Calculated properties

## O₆TiV₃ [R3]
PBEsol results
remark: other calculations of this phase find no net moment
total magnetic moment: 3.44 μB per formula unit